Q: What does DFT (r2SCAN) give for tetragonal MgAg8Sb [P4/m]?
A: The mean interband contribution to Im ε between 800 and 2500 nm is 45.4, the ⟨σ_abs⟩/V over the 700–1350 nm band for a small sphere in H₂O is 3.1 μm² per μm³ and the ⟨σ_abs⟩/V over the 400–700 nm band for a small sphere in H₂O is 21.0 μm² per μm³.

Q: What does DFT (r2SCAN) give for monoclinic Lu3Re5Si [C2/m]?
A: The volume is 17.6 Å3/atom.

Q: What does DFT (r2SCAN) give for rhombohedral Pb2TmSbO6 [R-3]?
A: The density is 9.46 g/cm3 and the decomposition energy (negative if stable) is 24 meV/atom.

Q: What does DFT (r2SCAN) give for tetragonal ZrGa3SiTe [P4/nmm]?
A: The density is 6.16 g/cm3, the decomposition energy (negative if stable) is 164 meV/atom, the E_coh per atom is 3.85 eV atom⁻¹ and the density of states at the Fermi energy is 0.29 per eV per atom.